Computed values

| formula | space group | functional | result |
|---|---|---|---|
| TiIr3O8 | Immm | r2SCAN meta-GGA | conventional cell volume (Z = 2) 254.9 Å³ |
| Ag3AsO4 | P-43n | HSE06 hybrid DFT | conventional cell volume 237.3 Å³; number of atoms in the cell 16 |